First-principles data

Formula; Symmetry; Functional; Colour CIELAB (L*); Colour CIELAB (a*); Colour CIELAB (b*); Colour CIELAB (C*)
MoIr3; P63/mmc; DFT-r2SCAN; 82; 0.00; -2; 2